Simulation summary

MnNbP2O6 in P-6c2 / r2SCAN+U+rVV10 / cell volume V (Z = 2) 233.8 Å³ / volume per atom 11.69 Å³
MoNi4 in I4/m / SevenNet-l3i5 (machine-learned potential) / unit cell volume (10 atoms) 116.8 Å³ / volume per atom 11.68 Å³
SnGe₂O₆ in C2 / rigid-ion Morse (force field) / conventional cell volume (Z = 2) 326.4 Å³ / volume per atom 18.13 Å³
Ag2MgO2 in Aem2 / r²SCAN / volume of the conventional unit cell (160 atoms) 2184 Å³ / volume per atom 13.65 Å³
Mg3Ir2ZnSi2 in P3m1 / r2SCAN+rVV10 / cell volume V (8 atoms) 127.3 Å³
ordered InP₀.₄As₀.₆ in R3m / GFN1-xTB (tight binding) / unit-cell volume (hexagonal axes) 822.3 Å³ / number of atoms in the cell 30
Cs₂CuGaI₆ in Pm / r2SCAN+rVV10 / unit cell volume 422.1 Å³ / number of atoms in the cell 10
AlSiP in Cm / GGA-PBEsol / unit cell volume (12 atoms) 245.1 Å³
BaSrW2O8 in I-4 / DFT-LDA / unit cell volume 354.1 Å³ / number of formula units Z 2
YPdPtAl in P-6m2 / r²SCAN / volume of the conventional unit cell 149.6 Å³ / number of atoms in the cell 8 / volume per atom 18.70 Å³
Pt₃Se₄S₂ in R3 / DFT-LDA / volume of the unit cell (hexagonal axes) 496.7 Å³ / number of atoms in the cell 27
WMo15 in Pm-3m / r²SCAN / volume of the unit cell 250.3 Å³ / number of formula units Z 1 / volume per atom 15.64 Å³
Y4MgS7 in Cm / r²SCAN / cell volume (24 atoms) 592.6 Å³
Co2Cu in P4/mmm / GGA-PBEsol / conventional cell volume (3 atoms) 39.07 Å³
TaVSn₂ in I4mm / MS-B86bl / unit cell volume (8 atoms) 165.1 Å³
RbV₂O₅ in Pmmn / r²SCAN / unit cell volume 248.0 Å³ / number of atoms in the cell 16